Simulation summary

TaNiVS<sub>4</sub> (Imma) by HSE → calculated band gap 0.00 eV
SnGeSeTe (Pmmm), at 4 GPa by GGA-PBEsol → calculated band gap 0.00 eV
Li2Mn3O7 (P-1) by HSE → calculated band gap 3.44 eV
YCuTeS (P2<sub>1</sub>/c) by r²SCAN → calculated band gap 0.70 eV
YAlSe<sub>3</sub> (Ama2) by HSE → calculated band gap 2.72 eV
LiAgAl2Te4 (I-42m) by BEEF-vdW → calculated band gap 1.17 eV
ordered PuBr<sub>0.5</sub>Cl<sub>1.5</sub> (C2/m) by HSE → calculated band gap 0.71 eV
Lu<sub>2</sub>CAt<sub>2</sub> (P-3m1) by HSE → calculated band gap 0.60 eV